UIr2Si2 (space group I4/mmm)
functional: MACE-MPA-0 (machine-learned potential)
unit-cell volume: 164.9 Å³
number of formula units Z: 2
volume per atom: 16.49 Å³